First-principles data

We ran r2SCAN on Ta$_{2}$V$_{3}$Co (R$\bar{3}$m) and found that its Ta 5d partial density of states at the Fermi level per eV per Ta atom is 0.62, its V 3d partial density of states at the Fermi level per eV per V atom is 0.78 and its Co 3d partial density of states at the Fermi level per eV per Co atom is 0.62.
When MnIr2Te6 (C2/m) is calculated with r2SCAN, the Mn 3d partial density of states at the Fermi level per eV per Mn atom is 0.43, the Ir 5d partial density of states at the Fermi level per eV per Ir atom is 0.35, the Te 5s partial density of states at the Fermi level per eV per Te atom is 0.026 and the Te 5p partial density of states at the Fermi level per eV per Te atom is 0.33.
When Sr$_{4}$AuBi$_{2}$Sb$_{2}$ (C2/m) is calculated with r²SCAN+rVV10, the Sr 4d partial density of states at the Fermi level per eV per Sr atom is 0.048, the Au 5d partial density of states at the Fermi level per eV per Au atom is 0.004, the Bi 6s partial density of states at the Fermi level per eV per Bi atom is 0.019, the Bi 6p partial density of states at the Fermi level per eV per Bi atom is 0.21, the Sb 5s partial density of states at the Fermi level per eV per Sb atom is 0.003 and the Sb 5p partial density of states at the Fermi level per eV per Sb atom is 0.030.
We ran r²SCAN+rVV10 on IrPdBi$_{6}$ (R$\bar{3}$) and found that its Ir 5d partial density of states at the Fermi level per eV per Ir atom is 0.45, its Pd 4d partial density of states at the Fermi level per eV per Pd atom is 0.13, its Bi 6s partial density of states at the Fermi level per eV per Bi atom is 0.035 and its Bi 6p partial density of states at the Fermi level per eV per Bi atom is 0.51.
We ran r2SCAN on BaSrMnCu$_{2}$As$_{2}$O$_{2}$ (I4mm) and found that its Ba 5d partial density of states at the Fermi level per eV per Ba atom is 0.17, its Sr 4d partial density of states at the Fermi level per eV per Sr atom is 0.12, its Mn 3d partial density of states at the Fermi level per eV per Mn atom is 0.17, its Cu 3d partial density of states at the Fermi level per eV per Cu atom is 0.27, its As 4s partial density of states at the Fermi level per eV per As atom is 0.016 and its As 4p partial density of states at the Fermi level per eV per As atom is 0.65.
When Sc$_{6}$Cu$_{5}$Zn (Cmmm) is calculated with r2SCAN, the Sc 3d partial density of states at the Fermi level per eV per Sc atom is 0.76, the Cu 3d partial density of states at the Fermi level per eV per Cu atom is 0.097 and the Zn 3d partial density of states at the Fermi level per eV per Zn atom is 0.014.
We ran r2SCAN on TaNbMoCr (F$\bar{4}$3m) and found that its Ta 5d partial density of states at the Fermi level per eV per Ta atom is 0.50, its Nb 4d partial density of states at the Fermi level per eV per Nb atom is 0.51, its Mo 4d partial density of states at the Fermi level per eV per Mo atom is 0.46 and its Cr 3d partial density of states at the Fermi level per eV per Cr atom is 1.08.
We ran r2SCAN on YMnRhGe$_{2}$ (I$\bar{4}$m2) and found that its Y 4d partial density of states at the Fermi level per eV per Y atom is 0.46, its Mn 3d partial density of states at the Fermi level per eV per Mn atom is 0.34, its Rh 4d partial density of states at the Fermi level per eV per Rh atom is 0.45, its Ge 4s partial density of states at the Fermi level per eV per Ge atom is 0.015 and its Ge 4p partial density of states at the Fermi level per eV per Ge atom is 0.19.